With PET-OMAD-S (machine-learned potential), we obtain for Hf3AlC (space group Cmcm) a unit cell volume of 340.8 Å³, a number of atoms in the cell of 20 and a volume per atom of 17.04 Å³. With r2SCAN, we obtain for LaMnAsO6 (space group P312) a unit cell volume (9 atoms) of 110.1 Å³. Calculations on Cs4AuCuAs2 (space group C2/m) with AM05 yield a unit cell volume of 568.1 Å³, a number of atoms in the cell of 16 and a volume per atom of 35.51 Å³. With r2SCAN, we obtain for TmCd3 (space group Pm-3m) a volume of the unit cell (Z = 1) of 96.06 Å³ and a volume per atom of 24.01 Å³.